First-principles data

Compound & Symmetry & Functional & Electronic heat capacity coefficient γ$_{el}$ [mJ/(mol K²)] \\
\hline
rhombohedral Pd$_2$SbI$_2$ & R3m & PBEsol with the coupling to phonons & 6.91 \\
rhombohedral Sc$_2$Zr$_2$MoTc$_7$ & R3m & PBEsol with the coupling to phonons & 60.68 \\
LuZrRh2 & Fm-3m & PBEsol with the coupling to phonons & 12.16 \\
cubic Hf$_3$ZrN$_4$ & Pm-3m & PBEsol with the coupling to phonons & 9.75 \\